Simulation summary

| crystal | space group | functional | remark | enthalpy of mixing ΔH_mix from the I4/mmm end members Hg4Ag5 and Hg4Pd5 [meV/atom] |
|---|---|---|---|---|
| Hg4AgPd4 | I4/mmm | r²SCAN | doubtful: the cell and its end members may not have kept one structure | -18.62 |